DFT results

compound	method	remark	result
NiSi<sub>2</sub>(110) [Fm-3m] on top of Ca<sub>2</sub>Nb<sub>2</sub>O<sub>7</sub>(110) [Fd-3m]	r2SCAN+rVV10	this method failed a lab check: work of separation	work of separation 0.79 J m-2
RuO<sub>2</sub>(100) [P4<sub>2</sub>/mnm] on top of TaO<sub>2</sub>(100) [P4<sub>2</sub>/mnm]	r2SCAN+rVV10	-	work of separation 3.08 J m-2; shortest film–substrate distance 1.80 Å; contact potential 1.26 eV
CaF<sub>2</sub>(110) [Fm-3m] on top of In<sub>6</sub>S<sub>7</sub>(101) [P2<sub>1</sub>/m]	r2SCAN+rVV10	-	work of separation 0.394 J m-2; shortest film–substrate distance 2.24 Å; interface dipole -1.48 eV
interface between Zn(0001) and Al-terminated Ti<sub>3</sub>AlC<sub>2</sub>(0001)	r2SCAN+rVV10	-	work of separation 1.85 J m-2; wetting angle θ 0 degrees; film–substrate separation 2.29 Å
interface between Au(111) and Mo-terminated Mo<sub>3</sub>Si(001)	r2SCAN+rVV10	-	work of separation 2.70 J m-2; W<sub>ad</sub> (capped at 2γ_metal) 2.45 J m-2; wetting angle θ 0 degrees; film–substrate separation 1.90 Å
P-6c2 BaTiSi3O9(0001) on Fd-3m Si(111)	r2SCAN+rVV10	-	work of separation 3.15 J m-2; shortest film–substrate distance 1.65 Å; interface dipole -0.151 eV
Fm-3m Al(100) on P42/mnm FeGa3(001)	r2SCAN+rVV10	this method failed a lab check: work of separation	work of separation 2.20 J m-2
Pna21 BeSiN2(010) on Aea2 Si2CN4(100)	r2SCAN+rVV10	-	work of separation 2.26 J m-2; shortest film–substrate distance 1.72 Å; interface dipole 0.472 eV
interface between Fe(110) and ZnGa<sub>2</sub>O<sub>4</sub>(001)	r2SCAN+rVV10	this method failed a lab check: a work of adhesion's change between two substrates	work of separation 1.73 J m-2; W<sub>ad</sub> (capped at 2γ_metal) 1.73 J m-2; wetting angle θ 113 degrees
IrO<sub>2</sub>(101) [P4<sub>2</sub>/mnm] on top of GeTe(11-20) [R3m]	r2SCAN+rVV10	this method failed a lab check: work of separation	work of separation 1.77 J m-2
Pm-3m MgPd(110) on R-3m Ba2PCl(10-14)	r2SCAN+rVV10	this method failed a lab check: work of separation	work of separation 1.09 J m-2
interface between Cd(0001) and LiYF<sub>4</sub>(101)	r2SCAN+rVV10	this method failed a lab check: a work of adhesion's change between two substrates	work of separation 0.32 J m-2; W<sub>ad</sub> (capped at 2γ_metal) 0.32 J m-2; wetting angle θ 108 degrees